First-principles data

N5 Nb1 Ti4 (I4/mmm, no. 139) was studied in SevenNet-0 (machine-learned potential), where its bulk modulus B_0 equals 294 GPa.
C₉H₁₃Cl₂CoNS₂ (P1̄, no. 2) was studied in r2SCAN+rVV10, where its occupation n_2p per N atom equals 3.6, its occupied N 2p band centre relative to the VBM equals -5.64 eV, its occupation n_1s per H atom equals 0.6, its occupied H 1s band centre relative to the VBM equals -6.21 eV, its occupation n_3d per Co atom equals 7.3 and its occupied Co 3d band centre relative to the VBM equals -1.99 eV.
Y2ZnSe4 (Fd-3m) was studied in r2SCAN+rVV10, where its hydrostatic pressure coefficient of the energy gap equals -26.3 meV/GPa, its calculated dE_g/d ln V equals 1.67 eV, its calculated change in the smallest direct energy gap per unit volumetric strain equals 1.67 eV and its inverse volume compressibility equals 63.5 GPa.
C4 Cd1 Co1 N4 Se4 (I4̄, no. 82) was studied in HSE06, where its calculated band-gap energy equals 3.42 eV.
Within r2SCAN, Ir7 Sc4 Si6 (Im3̄m, no. 229) is found to have a dω/dP of the highest-frequency phonon of 3.7 cm-1/GPa, a γ_i of the highest-frequency mode of 1.87, a lowest mode Grüneisen constant from 50 cm-1 upwards of 1.26 and a K_0 of 203 GPa.
Within r2SCAN with HSE06 band edges, oxygen-site carbon (CO) in bismuth orthoborate (P2₁/c, no. 14) (site 4e at 0.43 0.61 0.33, in the growth that favours it most) (remark: further charges may be stable) is found to have a formation energy at the VBM for charge state +2 of 1.48 eV, a formation energy at the VBM for charge state +1 of 3.05 eV, a formation energy at the VBM for charge state 0 of 5.04 eV and a formation energy at the VBM for charge state -1 of 7.27 eV.
Within r2SCAN+U, nickel(II) chromate (Cmcm, no. 63) (at 600 K) is found to have a median MFP of heat-carrying phonons of 17 nm, a median velocity of the phonons responsible for heat conduction of 3.3 km s⁻¹ and a median phonon lifetime (heat-carrying modes) of 5.1 ps.
Cu2 Se2 Si1 Te2 Zn1 (Fmm2, no. 42) was studied in r2SCAN, where its directionally averaged high-frequency permittivity equals 9.94.
Within r2SCAN, SrCuAlSi2 (I-4m2) is found to have an imaginary part of the dielectric constant due to interband transitions at 3 eV of 18 and an imaginary part of the dielectric constant due to interband transitions at 5 eV of 8.5.
β-Li3TaO4 (C2/c) (at 5 GPa) was studied in r2SCAN, where its conduction-band effective mass equals 1.54 m_e.
Within r2SCAN, Nb4 W3 (Cm, no. 8) is found to have a 400–700 nm absorption cross section per volume of a sphere in water in the small-particle limit of 12 μm²/μm³ and a 700–1350 nm absorption cross section per volume of a sphere in water in the small-particle limit of 4.3 μm²/μm³.
Within r2SCAN+rVV10, amorphous Si₀.₇₁Al₀.₂₉O₁.₈₆ (remark: a learned potential made the glass; this method failed its lab check; its conductivities tend to be low) is found to have a harmonic Allen-Feldman heat conductivity at 300 K of 0.931 W m-1 K-1 and a coefficient of thermal diffusivity at 300 K of 0.523 mm²/s.
Cr1 Ir3 (Pm3̄m, no. 221) (at 600 K) was studied in r2SCAN, where its median MFP of heat-carrying phonons equals 12 nm, its median velocity of the phonons responsible for heat conduction equals 2.3 km s⁻¹ and its median phonon lifetime (heat-carrying modes) equals 5.5 ps.
La3Cu2O7 (I4/mmm) was studied in PBEsol, where its min. optical phonon freq. at Γ (imag. as negative) equals 52.69 cm⁻¹.
Within r2SCAN+U, Al1 Cr1 Ga2 O6 (R3, no. 146) is found to have a calculated change in the smallest direct energy gap per unit volumetric strain of -3.72 eV, a relative change in magnetic moment per unit volumetric strain, (dM/M)/(dV/V) of 0.15 and an inverse volume compressibility of 239 GPa.
Cd1 Pt1 W1 (P4/nmm, no. 129) was studied in HSE06, where its min. optical phonon freq. at Γ (imag. as negative) equals 22.49 cm⁻¹.
Within r2SCAN, Pr3Pt8Ga3 (Immm) is found to have a shear modulus of 31 GPa and a Young's modulus of elasticity of 86 GPa.
Within EAM (force field), Ag2Al (I4/mmm) (remark: doubtful: it relaxed to a cell whose proportions differ from the given one's by over 8%) is found to have a min. optical phonon freq. at Γ (imag. as negative) of 131.2 cm⁻¹.
Mn3 Ni1 Zr2 (R3̄m, no. 166) was studied in r2SCAN, where its DOS at the Fermi level equals 0.55 per eV per atom.
Within r2SCAN+rVV10, As3 P1 Te3 Y8 (R3̄m, no. 166) is found to have a λ_dip (reflectance) of 550 nm and a reflectivity at the dip of 22 %.
W2NbSb (P42/mmc) was studied in PET-MAD-S 1.6 (machine-learned potential) (remark: without LO-TO splitting), where its top zone-centre optical mode equals 306 cm⁻¹.
Ga2 La3 Sc1 (Ibam, no. 72) was studied in r2SCAN, where its mean Bader atomic volume of lanthanum equals 28.3 Å3, its mean Bader atomic volume of scandium equals 15.8 Å3 and its mean Bader atomic volume of gallium equals 36.5 Å3.
Within r2SCAN, spinel trititanium tetranitride is found to have a crystallographic density D_x of 4.37 g cm⁻³ and an E_coh of 6.32 eV per atom.
Within r2SCAN, a random substitutional alloy of Zr₀.₂₅Fe₀.₇₅Pt₃ (Pm3̄m, no. 221) is found to have a mean magnitude of m_s(Fe) inside atomic spheres of 3.64 Bohr magnetons and a mean magnitude of m_s(Pt) inside atomic spheres of 0.09 Bohr magnetons.